[r²SCAN+SOC] C2H2N8O3Pb [C2/c], holes: (PF/τ)_max (300 K) = 9.5 ×10¹⁰ W/(m K² s), (PF/τ)_max (600 K) = 9.7 ×10¹⁰ W/(m K² s), (PF/τ)_max (900 K) = 9.3 ×10¹⁰ W/(m K² s)
[HSE06+SOC] orthorhombic BiF3, n-type carriers: (PF/τ)_max (300 K) = 16 ×10¹⁰ W/(m K² s), (PF/τ)_max (600 K) = 28 ×10¹⁰ W/(m K² s), (PF/τ)_max (900 K) = 33 ×10¹⁰ W/(m K² s)
[r²SCAN+SOC] tetragonal perovskite CsSrCl3, n-type carriers: maximum S²σ/τ at room temperature for abs(S) ≥ 100 μV/K = 2.7 ×10¹⁰ W/(m K² s), maximum S²σ/τ at 600 K for abs(S) ≥ 100 μV/K = 7.5 ×10¹⁰ W/(m K² s), maximum S²σ/τ at 900 K for abs(S) ≥ 100 μV/K = 18 ×10¹⁰ W/(m K² s)
[r²SCAN+SOC] Al4SbAs3 [P-43m], holes (remark: The undoped crystal's own electrons and holes change the coefficient by 10 μV/K or more up to 10¹⁸ per cm³ at 900 K, and the second set's often at heavier doping and lower temperature too. Those values hang on the gap, and on giving electrons and holes the same relaxation time. r2SCAN usually makes a gap too narrow. HSE06 gives these bands a gap of 1.21 eV): (PF/τ)_max (300 K) = 7.8 ×10¹⁰ W/(m K² s), (PF/τ)_max (600 K) = 30 ×10¹⁰ W/(m K² s), (PF/τ)_max (900 K) = 62 ×10¹⁰ W/(m K² s)
[HSE06+SOC] SrAg2SiSe4 [I222], n-type carriers: maximum S²σ/τ at 600 K for abs(S) ≥ 100 μV/K = 5.8 ×10¹⁰ W/(m K² s), maximum S²σ/τ at 900 K for abs(S) ≥ 100 μV/K = 17 ×10¹⁰ W/(m K² s)
[r²SCAN+SOC] Y2Si2O7 [P21/m], electrons: (PF/τ)_max (300 K) = 3.3 ×10¹⁰ W/(m K² s), (PF/τ)_max (600 K) = 8.9 ×10¹⁰ W/(m K² s), (PF/τ)_max (900 K) = 16 ×10¹⁰ W/(m K² s)
[r²SCAN+SOC] AgNO3 [R3m], n-type carriers: (PF/τ)_max (300 K) = 5.7 ×10¹⁰ W/(m K² s), (PF/τ)_max (600 K) = 17 ×10¹⁰ W/(m K² s), (PF/τ)_max (900 K) = 31 ×10¹⁰ W/(m K² s)
[HSE06+SOC] MgAlO(PO4) [P2_1/c], holes: (PF/τ)_max (300 K) = 9.4 ×10¹⁰ W/(m K² s), (PF/τ)_max (600 K) = 15 ×10¹⁰ W/(m K² s), (PF/τ)_max (900 K) = 15 ×10¹⁰ W/(m K² s)
[HSE06+SOC] ScTaCo2Sb2 [Pmn21], electrons: (PF/τ)_max (300 K) = 16 ×10¹⁰ W/(m K² s), (PF/τ)_max (600 K) = 41 ×10¹⁰ W/(m K² s), (PF/τ)_max (900 K) = 64 ×10¹⁰ W/(m K² s)
[HSE06+SOC] CaTiWO6 [P-31c], n-type carriers (remark: The electrons are so heavy that they may hop rather than move in bands, which the calculation assumes): (PF/τ)_max (300 K) = 6.6 ×10¹⁰ W/(m K² s), (PF/τ)_max (600 K) = 9.5 ×10¹⁰ W/(m K² s), (PF/τ)_max (900 K) = 10 ×10¹⁰ W/(m K² s)
[HSE06+SOC] ScHCl [R-3m], holes: (PF/τ)_max (300 K) = 0.57 ×10¹⁰ W/(m K² s), (PF/τ)_max (600 K) = 1.5 ×10¹⁰ W/(m K² s), (PF/τ)_max (900 K) = 2.0 ×10¹⁰ W/(m K² s)
[HSE06+SOC] Ba2CaIn2O6 [I4/mmm], n-type carriers: (PF/τ)_max (300 K) = 2.8 ×10¹⁰ W/(m K² s), (PF/τ)_max (600 K) = 8.1 ×10¹⁰ W/(m K² s), (PF/τ)_max (900 K) = 14 ×10¹⁰ W/(m K² s)